Calculated properties

r2SCAN predicts that BaInSn4 in Immm, orthorhombic has an average QTAIM atomic volume of Ba of 28.8 Å^3, an average QTAIM atomic volume of In of 27.1 Å^3 and an average QTAIM atomic volume of Sn of 32.6 Å^3.